First-principles data

With HSE06, we obtain for La2MoWN6 (Pm) a largest normal-mode wavenumber at the simulation cell's Brillouin-zone center of 983.1 cm-1.
With PET-OMat-S (machine-learned potential), we obtain for nickel oxide (NiO) (#166) (uniaxially strained by -3% along [1-100], zero transverse strain) a largest normal-mode wavenumber at the simulation cell's Brillouin-zone center of 543.8 cm-1, an E_strained − E_unstrained of 8.231 meV atom⁻¹ and a σ_uniaxial (tensile > 0) of -9.570 GPa.
Calculations on CsCuTe (P21/m) with MACE-MPA-0 (machine-learned potential) yield a largest normal-mode wavenumber at the simulation cell's Brillouin-zone center of 274.0 cm-1.
With PBEsol, we obtain for BeNa2SiSe4 (#82) a largest normal-mode wavenumber at the simulation cell's Brillouin-zone center of 500.4 cm-1.
Calculations on ordered ZnS0.75Te0.25 (#25) with BEEF-vdW (remark: doubtful: it relaxed to a cell whose proportions differ from the given one's by over 8%) yield a largest normal-mode wavenumber at the simulation cell's Brillouin-zone center of 297.3 cm-1.
Calculations on HgPO2I (#11) with r²SCAN+D3(BJ) yield a largest normal-mode wavenumber at the simulation cell's Brillouin-zone center of 899.3 cm-1.
With PBEsol, we obtain for Mg3ZnSi2O8 (#8) a largest normal-mode wavenumber at the simulation cell's Brillouin-zone center of 855.2 cm-1.
Calculations on 1T-ZrS2 with r²SCAN+D3(BJ) yield a largest normal-mode wavenumber at the simulation cell's Brillouin-zone center of 330.4 cm-1.
With HSE06+D3(BJ), we obtain for Sc2O2IBr (#12) a largest normal-mode wavenumber at the simulation cell's Brillouin-zone center of 610.5 cm-1.
Calculations on BaCaTiSnO6 (F-43m) with HSE06 yield a largest normal-mode wavenumber at the simulation cell's Brillouin-zone center of 832.8 cm-1.
Calculations on SrGaB2S6 (#148) with PBEsol yield a largest normal-mode wavenumber at the simulation cell's Brillouin-zone center of 812.0 cm-1.
With r²SCAN, we obtain for barium zirconium oxide (Ba6ZrO8) (#225) a largest normal-mode wavenumber at the simulation cell's Brillouin-zone center of 543.7 cm-1.
With PET-MAD-S 1.6 (machine-learned potential), we obtain for Au3Ge (Pmmn) (remark: doubtful: it relaxed to a cell whose proportions differ from the given one's by over 8%) a largest normal-mode wavenumber at the simulation cell's Brillouin-zone center of 142.5 cm-1.
With PET-OMat-S (machine-learned potential), we obtain for RuIr3Pt2Ni2Si8 (#8) a largest normal-mode wavenumber at the simulation cell's Brillouin-zone center of 426.0 cm-1 and a mixing energy relative to Ir2PtNiSi4 and Ru2PtNiSi4 in the Amm2 structure of -5.384 meV atom⁻¹.
Calculations on Zr4SiGe3Te2Se2 (#42) with r²SCAN yield a largest normal-mode wavenumber at the simulation cell's Brillouin-zone center of 306.3 cm-1 and a mixing energy relative to Zr2Si2TeSe and Zr2Ge2TeSe in the P4mm structure of 2.786 meV atom⁻¹.
With EAM (force field), we obtain for the W-Pt compound WPt4 (#87) a largest normal-mode wavenumber at the simulation cell's Brillouin-zone center of 156.6 cm-1.
With EAM (force field), we obtain for the Mg-Pd-Au compound MgPd2Au (#12) a largest normal-mode wavenumber at the simulation cell's Brillouin-zone center of 339.7 cm-1.
With MACE-MPA-0 (machine-learned potential), we obtain for La2CdPbO4Br2 (#38) a largest normal-mode wavenumber at the simulation cell's Brillouin-zone center of 493.2 cm-1 and a mixing energy relative to LaPbO2Br and LaCdO2Br in the I4mm structure of 0.814 meV atom⁻¹.